Simulation summary

Task: estimate the PBEsol + SOC result for Pd3Te2 (Cmcm).
Answer: electrical resistivity at 300 K 41.0 μΩ cm

Task: estimate the r²SCAN+rVV10 result for Pnma PtSi(101) on P-4m2 InGaSb2(100) [zincblende (110)] (remark: this method failed a lab check: work of separation).
Answer: work of separation W_sep 1.66 J/m2

Q: What does r²SCAN shifted to the HSE06 gap give for K2H2P2O6·2H2O (P2_1/c)?
A: The refractive index at 589 nm at 33° to the c axis is 1.53, the refractive index n along [010] at λ = 589 nm is 1.56 and the n(589 nm) at 41° from the a axis is 1.57.
In the lab, K2H2P2O6(H2O)2 (phase not stated) shows a refractive index of 1.4893 (at 589 nm, least principal value, 298 K).

Q: What does r²SCAN+rVV10 with HSE06 band edges give for CdBr2(0001) [4H polytype] with a ScNi2(100) overlayer (remark: this method failed a lab check: a barrier's change between two metals on one substrate)?
A: The Schottky barrier height for electrons is 0.103 eV and the Schottky barrier height for holes is 3.78 eV.

Q: What does DFT-r2SCAN give for Ba3Mn2S7 (I4/mmm)?
A: The one-dimensional r.m.s. amplitude of vibration of barium atoms at 0 K is 0.042 Å, the one-dimensional r.m.s. amplitude of vibration of manganese atoms at 0 K is 0.047 Å and the one-dimensional r.m.s. amplitude of vibration of sulfur atoms at 0 K is 0.060 Å.

Task: estimate the DFT-r2SCAN result for BaNb(PO4)2 (C2/m).
Answer: minimum P–O interatomic distance 1.51 Å, minimum Nb–O interatomic distance 1.96 Å and minimum Ba–O interatomic distance 2.80 Å

Task: estimate the r²SCAN+rVV10 result for amorphous tantalum hafnium aluminum oxide (Ta0.42Hf0.39Al0.19O2.115) (remark: a learned potential made the glass).
Answer: mass density ρm 7.74 g cm⁻³

Task: estimate the DFT-r2SCAN result for SrGa2(P2O7)2 (P-1).
Answer: frequency of the highest polar LO mode 1281 cm^-1

Q: What does r²SCAN+U give for Sr6CrRu2O12 (C2/m)?
A: The unsigned quadrupole coupling constant (QCC) of Ru is 24.6 MHz and the highest-frequency Ru NQR line is 7.37 MHz.

Task: estimate the DFT-HSE06 result for a Cl_O-Si_Zr pair in monoclinic ZrO2 (remark: shallow levels aren't counted).
Answer: min. stable charge state -1 e

Q: What does DFT-HSE06 give for a Be_Si-F_C pair in 4H-SiC?
A: The magnetic moment (q = +1) is 0 Bohr magnetons and the magnetic moment (q = -1) is 0 Bohr magnetons.

Task: estimate the r²SCAN with HSE06 band edges result for the point defect Pm_Sr in SrGa2Si2O8 feldspar (under the most favorable growth conditions for the defect).
Answer: ΔEf(q = +1) with the Fermi energy at the VBM -3.18 eV and ΔEf(q = -1) with the Fermi energy at the VBM 6.44 eV

Q: What does DFT-r2SCAN give for YRh2Al9 (I4_1/amd)?
A: The plasma frequency ωp is 2.25 eV, the Fermi-surface rms average of vF is 3.12 ×10⁵ m/s, the bulk resistivity × electron mean free path is 34.0 ×10⁻¹⁶ Ω m², the lowest plasma frequency ωp is 1.94 eV, the maximum plasma energy ħω_p is 2.77 eV and the ρ0λ along the best axis is 24.0 ×10⁻¹⁶ Ω m².

Task: estimate the DFT-HSE06 result for the point defect Al_Mg in MgCdSi2As4 (I-4).
Answer: (0/+1) donor level above the valence band 1.86 eV and donor ionization energy (0/+1) 0.03 eV

Task: estimate the PBEsol+U result for CdBe2S2Se (Imm2).
Answer: conduction-band effective mass 0.44 m_e

Q: What does rVV10 give for MnPtO4 (P-1)?
A: The largest on-site spin moment is 2.563 Bohr magnetons.